a-SiN:H (64 at.% Si, 9 at.% N and 27 at.% H, 2.093 g/cc) was studied in r2SCAN+rVV10 (remark: a learned potential made the glass; this method failed its lab check; its conductivities tend to be low), where its harmonic (Allen-Feldman) thermal conductivity at 100 K equals 0.338 W/m·K, its harmonic (Allen-Feldman) thermal conductivity at 150 K equals 0.439 W/m·K, its harmonic (Allen-Feldman) thermal conductivity at 200 K equals 0.500 W/m·K, its harmonic (Allen-Feldman) thermal conductivity at 250 K equals 0.537 W/m·K, its harmonic (Allen-Feldman) thermal conductivity at 400 K equals 0.589 W/m·K and its harmonic (Allen-Feldman) thermal conductivity at 500 K equals 0.603 W/m·K. Within r²SCAN, the H interstitial in tetragonal triiron boride (I4̄, tetragonal) (remark: in a cell of 32 atoms) is found to have a binding energy of a single interstitial H atom of -0.33 eV and a change in cell volume induced by one extra hydrogen atom of 3.1 Å^3. Within GGA-PBEsol, ordered Cd₀.₅Zn₀.₅S₀.₅Se₀.₅ (P3m1, trigonal) (biaxially strained by -1.6% in the (0001) plane) is found to have a lowest zone-centre optic mode frequency (negative when imaginary) of 25.61 cm⁻¹. Within r²SCAN, erbium ruthenium germanide (Er₂Ru₃Ge₅) (Ibam, orthorhombic) is found to have an interband contribution to ε_2 at 0.5 eV of 25, an interband contribution to ε_2 at 0.75 eV of 31, an interband contribution to ε_2 at 1 eV of 25, an interband contribution to ε_2 at 1.25 eV of 17, an interband contribution to ε_2 at 1.5 eV of 19 and an interband contribution to ε_2 at 2 eV of 15. Within r²SCAN, FePd₄Pt₄ intermetallic (I4/mmm, tetragonal) is found to have a d_NN(Pt–Pt) of 2.70 Å, a nearest-neighbour Fe–Pd distance of 2.73 Å and a nearest-neighbour Fe–Pt distance of 2.73 Å. Within HSE06+D3, normal spinel magnesium aluminium oxide is found to have an optical dielectric constant of 2.86. In experiments on MgAl2O4 (Fd-3m), the electronic permittivity is 3 (from n squared). Within GGA-PBEsol, TiSi2-type titanium digermanide (+3% [010] uniaxial strain) is found to have a computed energy gap of 0.00 eV. Experiment gives unstrained TiGe2 (Fddd) a band gap of 0 eV (metallic, no gap). Within r2SCAN+rVV10, W₃Si₄O₈S₆ (C2/m, monoclinic) is found to have a net magnetization of 0.00 μB/atom. Within r²SCAN, Ta₃W₂Ir intermetallic (P4/mmm, tetragonal) is found to have an ε_1 at 633 nm of -3.0 and an ε″(633 nm) of 30. Within r2SCAN+rVV10 shifted to the HSE06 gap, RbTlBeCl4 (P21/m) is found to have an optical absorption edge at 1 μm⁻¹ (direct transitions only) of 5.85 eV, a computed E_onset − E_g of 0.14 eV, an optical absorption edge at 10 μm⁻¹ (direct transitions only) of 5.95 eV, a direct absorption coefficient at 589 nm of 0.00 per μm and a theoretical maximum power conversion efficiency of a 0.5 μm thick solar cell from direct absorption of 0.0 %. Within GGA-PBEsol, M'-gadolinium orthotantalate (biaxially strained by +1% in the (001) plane) (remark: without LO-TO splitting) is found to have a top zone-centre optical mode of 783 cm⁻¹. Within PET-OMat-S (machine-learned potential), the neutral Zr self-interstitial in zirconium rhodium antimonide (ZrRh₈Sb₂) (Immm, orthorhombic) (33-site supercell, all Δμ = 0 relative to the elemental phases) is found to have a ΔE_f of -2.82 eV. Within HSE, Fr₂SnAs₂S₆ (P3̄m1, trigonal) is found to have a computed minimum direct band gap of 1.20 eV, a computed E_g (with SOC) of 1.20 eV and a computed smallest direct gap including spin–orbit coupling (SOC) of 1.20 eV. Within r²SCAN, hafnium molybdenum ruthenium boride (Hf₂MoRu₅B₂) (P4/mbm, tetragonal) is found to have a C_abs/V of a small sphere in water (400–700 nm) of 7.3 μm²/μm³ and a C_abs/V of a small sphere in water (700–1350 nm) of 1.7 μm²/μm³. Sc₅TiAu₄ intermetallic (P4/mmm, tetragonal) was studied in r²SCAN, where its scandium 3d occupation number per atom equals 1.9, its normalized first moment of the occupied Sc 3d projected density of states about E_F equals -2.05 eV, its titanium 3d occupation number per atom equals 2.9, its normalized first moment of the occupied Ti 3d projected density of states about E_F equals -0.83 eV, its gold 5d occupation number per atom equals 9.6 and its normalized first moment of the occupied Au 5d projected density of states about E_F equals -5.21 eV. The H interstitial in valentinite (antimony sesquioxide) was studied in HSE, where its (+1/−1) transition level above the valence band equals 2.34 eV and its (+1/−1) transition level below the conduction band equals 0.85 eV. Within r2SCAN+rVV10 with HSE06 band edges, a F atom occupying a Te lattice site in molybdenum(IV) telluride (MoTe₂) (P6̄m2, hexagonal) (Wyckoff site 2h, x = 1/3, y = 2/3, z = 0.08, optimal growth conditions for forming this defect) is found to have a formation energy with the Fermi level at midgap of 1.83 eV. U₂Co₂In intermetallic (P4/mbm, tetragonal) was studied in r²SCAN, where its mean atomic volume equals 17.7 A^3/atom. Within rSCAN, L12 TiPt₃ (Pm3̄m, cubic) is found to have a computed energy gap of 0.00 eV. An Y–N defect pair (Y_La–N_O) in hexagonal lanthanum sesquioxide (P3̄m1, trigonal) was studied in r²SCAN, where its lowest energy found at a separation of 4.79 Å relative to the nearest-neighbor pair (charge state -1) equals 0.01 eV and its lowest energy found at a separation of 5.15 Å relative to the nearest-neighbor pair (charge state -1) equals -0.02 eV. tin germanide (SnGe₁₁) (Pm, monoclinic) was studied in WC, where its density of states N(E) averaged over approximately E_F ± 0.4 eV equals 0.056 states/eV per atom. chromium iron phosphide (Cr₃FeP₄) (Pm, monoclinic) was studied in r²SCAN, where its Drude plasma frequency equals 1.86 eV, its r.m.s. Fermi speed equals 2.14 ×10⁵ m/s, its ρ_0λ product equals 36.0 ×10⁻¹⁶ Ω m², its ω_p,min equals 1.59 eV, its largest principal plasma frequency equals 2.21 eV and its ρ × λ (best axis) equals 27.2 ×10⁻¹⁶ Ω m². ScSbTe3 (R3m) (temperature: 300) was studied in Boltzmann equation in r2SCAN+rVV10, where its average κ_L at room temperature (BTE, r2SCAN) equals 2.77 W/m·K, its smallest principal value of the lattice thermal conductivity tensor at room temperature from r²SCAN with van der Waals interactions equals 1.29 W/m·K, its lattice thermal conductivity anisotropy ratio κ_max/κ_min at room temperature (BTE, r2SCAN) equals 2.72, its mean relative phonon linewidth at room temperature (dispersion-corrected r2SCAN) equals 1.7 % and its coherence fraction κ_C/(κ_P + κ_C) at room temperature from r2SCAN BTE calculations equals 2.18 %. Within r²SCAN, a N–Si defect pair (Nᵢ–Si_Al) in wurtzite aluminium nitride (remark: the host may rearrange around Si_Al–N_i(-2)) is found to have a (0/−2) transition level above the valence band of 4.01 eV.